DFT results

r²SCAN+U gives Na2UF6 in P-31m a unit cell volume of 136.4 Å³ and a number of atoms in the cell of 9.